DFT results

According to r2SCAN+rVV10, potassium barium bromide (KBa2Br5) (Immm) has an electron density of states mass of 0.41 m_e, an effective density of conduction states at 300 K of 6.6e+18 per cm³, a distance to the next conduction band of 0.27 eV, a hole mass of 13 m_e, a hole density of states mass of 11 m_e and an effective density of valence states at 300 K of 9.2e+20 per cm³.
According to HSE06, gamma-eucryptite (LiAlSiO4) (Pc) has a calculated least direct gap of 7.10 eV and a calculated band gap with spin-orbit coupling of 7.04 eV.
According to r2SCAN and PBEsol+U, 6H-Ba3NdRu2O9 (remark: has imaginary modes) has an electronic permittivity of 7.16, a refractive index of 2.68, a birefringence of 0.705, a reflectance below the gap of 0.208, an electronic polarisability of 36.7 Å³ per formula unit and a highest polar longitudinal frequency of 715 cm-1.
According to r2SCAN+U shifted to the HSE06 gap, yttrium bismuth chromium oxide (YBiCr2O8) (F222) has a calculated onset above band gap of 0.04 eV, an onset of direct absorption at 10 per μm of 1.74 eV, a direct absorption at 589 nm of 22 per μm and an efficiency of an ideal solar cell 0.5 μm thick by direct absorption of 27.7 %.
According to rSCAN, barium platinum copper antimonide (Ba2PtCuSb2) (P-6m2) has a density of states within about 0.4 eV of the Fermi level of 0.412 states/eV per atom.
At the r2SCAN level, ordered Cu2Se2.5S0.5 (Pmmn) shows an energy of formation of -0.11 eV/atom.
According to r2SCAN, amorphous Co70Hf18Fe12 alloy (at.%) (remark: a learned potential made the glass) has a harmonic heat capacity (100 K) of 0.189 J/(g K), a harmonic heat capacity (150 K) of 0.243 J/(g K), a harmonic heat capacity (200 K) of 0.269 J/(g K), a harmonic heat capacity (250 K) of 0.283 J/(g K), a harmonic heat capacity (300 K) of 0.291 J/(g K) and a harmonic heat capacity (400 K) of 0.300 J/(g K).
At the rVV10 level, the point defect Nb(i)^{0} in nickel niobium sulfide (NiNb2S6) (C2/m) (27-atom cell, from the pure elements) shows a defect formation energy of -0.81 eV.